Computed values

Compound	Space group	Case	Theory	Constant-volume heat capacity C$_V$ at 298 K (MLIP, harmonic approximation) [J/(mol K)]
trigonal gallium(I) bromide (GaBr)	P$\bar{3}$m1, #164	-	a learned potential, harmonic, at constant volume, on a structure that the potential relaxed and DFT didn't	47.8
monoclinic Al$_2$LiRbSe$_4$	Cc, #9	-	a learned potential, harmonic, at constant volume, on a structure that the potential relaxed and DFT didn't	180.8
triclinic Sn$_2$Na$_2$O$_3$	P1, #1	element: Na	a learned potential, harmonic, at constant volume, on a structure that the potential relaxed and DFT didn't	149.8
monoclinic NiCo$_3$Ta$_2$H	Cm, #8	element: H	a learned potential, harmonic, at constant volume, on a structure that the potential relaxed and DFT didn't	141.4
tetragonal LiNa$_2$PS$_4$	I$\bar{4}$2m, #121	-	a learned potential, harmonic, at constant volume, on a structure that the potential relaxed and DFT didn't	173.6
monoclinic Al$_2$Ca$_3$Ge$_4$O$_{14}$	C2, #5	-	a learned potential, harmonic, at constant volume, on a structure that the potential relaxed and DFT didn't	405
rhombohedral La$_2$Si$_6$O$_{15}$	R$\bar{3}$c, #167	-	a learned potential, harmonic, at constant volume, on a structure that the potential relaxed and DFT didn't	363
orthorhombic NiMn$_2$V$_3$	Cmcm, #63	element: Ni	a learned potential, harmonic, at constant volume, on a structure that the potential relaxed and DFT didn't	135.6
cubic OsMnGdH$_6$	F$\bar{4}$3m, #216	element: H	a learned potential, harmonic, at constant volume, on a structure that the potential relaxed and DFT didn't	110.7
orthorhombic Bi$_3$Tm$_2$Tl$_5$Te$_{10}$	Cmcm, #63	element: Tl	a learned potential, harmonic, at constant volume, on a structure that the potential relaxed and DFT didn't	492
monoclinic barium thiocyanate (Ba(SCN)2)	C2/m, #12	-	a learned potential, harmonic, at constant volume, on a structure that the potential relaxed and DFT didn't	132.3
BaBiTeS2	Pm	-	a learned potential, harmonic, at constant volume, on a structure that the potential relaxed and DFT didn't	119.0